DFT results

Formula; Symmetry; Functional; Result
orthorhombic RuWO5; Amm2; PET-MAD-S 1.6 (machine-learned potential); "unit cell volume (14 atoms) 180.7 Å³; volume per atom 12.91 Å³"
RbScO2; P63/mmc; WC; "unit cell volume 114.8 Å³; number of formula units Z 2; volume per atom 14.35 Å³"